DFT results

Compound & Symmetry & Case & Theory & Remark & Result \\
\hline
Ca4CeN4 & C2/m & at 600 K & r²SCAN & - & κ$_{lat}$ 2.3 W/(m K); isotopically pure lattice thermal conductivity 2.3 W/(m K); lattice thermal conductivity including grain-boundary scattering (100 nm grains) 1.9 W/(m K); phonon thermal diffusivity 1.0 mm²/s; constant-volume volumetric heat capacity ρc_v 2.24 MJ/(m³ K); mode-heat-capacity-weighted average anharmonic linewidth as a percentage of frequency 7.3 \\
As2 Ge2 Te5 & P$\bar{3}$m1 & V$_{\mathrm{Te}}$, 2d site at (1/3, 2/3, 0.41), at the chemical potential limit minimizing the defect formation energy & r2SCAN+rVV10 with HSE06 band edges & further charges may be stable & E$_{form}$ (E$_{F}$ at midgap) 0.93 eV \\
Ba3CaSb2O9 & C2/c & electrons & HSE06 + SOC & - & peak τ-scaled power factor σS²/τ at 300 K 2.7 ×10¹⁰ W/(m K² s); peak τ-scaled power factor σS²/τ at 600 K 7.4 ×10¹⁰ W/(m K² s); peak τ-scaled power factor σS²/τ at 900 K 12 ×10¹⁰ W/(m K² s) \\
Ba1 Pd2 Sb2 & P4/nmm & - & r²SCAN & - & total magnetic moment per atom 0.00 μB/atom \\
Al2 Mg3 Se6 & R3 & neutral Al$_{\mathrm{Mg}}$, 33-atom simulation cell, with respect to the elemental phases & r²SCAN & - & E$_{f}$ 2.55 eV \\
Ba2 Pd6 Sb1 Sn1 & C2/m & - & r²SCAN & metallic, and in good metals electrons carry most of the heat & B/G 2.53; longitudinal wave speed c$_{L}$ 3.60 km/s; shear wave velocity 1.83 km/s; average sound velocity 2.05 km/s; T$_{D}$ 212 K; amorphous limit of the lattice thermal conductivity 0.49 W/(m K) \\
Sm3InN & Pm-3m & - & r²SCAN & - & bulk modulus 86 GPa \\
Ba5 Ga5 Pb1 & P$\bar{6}$m2 & - & r²SCAN & - & Re(ε) at 633 nm 3.7; imaginary part of the dielectric function at 633 nm 21 \\